According to DFT (PBEsol), gold tantalum sulfide (Au₃TaS₄) (No. 215) (remark: doubtful) has a direction-averaged optical dielectric constant of 7.425 and a static refractive index n(0) averaged over directions of 2.725.
According to DFT (r2SCAN), barium gold gallium silicide (Ba₂Au₄GaSi₃) (No. 115) has a Drude plasma frequency of 4.92 eV, an rms band velocity at the Fermi level of 6.84 ×10⁵ m/s, an interconnect figure of merit ρλ of 14.3 ×10⁻¹⁶ Ω m², a min. plasma freq. of 4.04 eV, a largest principal plasma frequency of 5.30 eV and a resistivity–mean free path product along the best axis of 12.0 ×10⁻¹⁶ Ω m².
According to DFT (r2SCAN), yttrium ruthenium boride (YRuB₂) (No. 62) has an elastic stiffness constant C44 of 137 GPa, an elastic stiffness constant C55 of 123 GPa and an elastic stiffness constant C66 of 92.7 GPa.
According to hybrid DFT (HSE06), GeSiAs₂ (No. 8) has an electron Fermi-surface complexity factor calculated with the HSE06 hybrid functional of 3.4, a me* (HSE06, lightest direction) of 0.21 m_0, a HSE06 conduction-band effective mass in the heavy-mass direction of 1.59 m_0, a smallest HSE06-calculated vertical energy difference between the electron band and the next band near the CB edge of 0.57 eV, an assured HSE06 conduction-band complexity factor of 3.4 and an assured HSE06 electron DOS effective mass of 0.83 m_0.
According to DFT (r2SCAN), a (100)-oriented intermetallic Rb₃AuPb₄ surface (No. 59) (Pb-terminated, with Rb₃AuPb₂ beneath) has an occupied surface-state energy relative to the VBM of 0.26 eV and a half the trace of the surface stress tensor (tensile positive) of 0.0 N/m.
According to r2SCAN+rVV10 with HSE06 band edges, a TiNBr/HgI₂ van der Waals heterostructure has a conduction band offset ΔEc (positive if lower in HgI₂) of -1.43 eV.
According to DFT (r2SCAN), intermetallic Sc₃NiRu₂In₃ (No. 189) has an electronic density of states at the Fermi level N(EF) of 0.83 per eV per atom.
At the r2SCAN+rVV10 with HSE06 band edges level, the cubic TmAu(110)/tetragonal ZrSiO₄(110) contact (remark: this method failed a lab check: a barrier's change between two metals on one substrate; 4f levels left out) shows an Ec − EF at the interface of 1.26 eV and an EF − Ev at the interface of 5.23 eV.